DFT results

orthorhombic ordered Hf₀.₅Ti₀.₅O₂ (space group No. 35) | r2SCAN meta-GGA | volume of the conventional unit cell: 139.1 Å³ | number of atoms in the cell: 12
GaAl2P2As (space group Imm2) | r2SCAN+rVV10 | volume of the conventional unit cell (12 atoms): 252.7 Å³
W2PtGa5 (space group P4/mmm) | PET-OMat-S (machine-learned potential) | volume of the conventional unit cell (Z = 1): 126.1 Å³
cubic Hf₆Ni₇Ga₁₆ (space group No. 225) | GGA-PBE | volume of the conventional unit cell (116 atoms): 1757 Å³
tetragonal B₃P₂Sb (space group No. 119) | GGA-PBEsol | volume of the conventional unit cell (Z = 2): 161.7 Å³
NbIrTiAl (space group F-43m) | optB88-vdW (remark: not the ground state) | volume of the conventional unit cell (Z = 4): 253.2 Å³
hexagonal LaRu₃B₂ (space group No. 191) | MS-B86bl | volume of the conventional unit cell (6 atoms): 81.03 Å³ | volume per atom: 13.51 Å³
rhombohedral Sr₁₆MgCo₇Nb₈O₄₈ (space group No. 148) | r2SCAN+U | volume of the conventional unit cell (hexagonal axes): 2854 Å³ | number of formula units Z: 3